{"compound": "AlS4", "space_group": "I41/amd, no. 141", "method": "r2SCAN+rVV10", "calculated energy gap [eV]": 0.0}
{"compound": "S2TlY", "space_group": "R-3m, no. 166", "system": "at the lattice parameters of KYS2", "method": "PBEsol", "orientationally averaged effective hole mass (harmonic average) [m_e]": 0.300}